Calculated properties

## NaCaSb (P4/nmm)
the relaxation of a second structure type (r2SCAN) results
DFT energy gap in the C1_b (MgAgAs-type) structure: 1.94 eV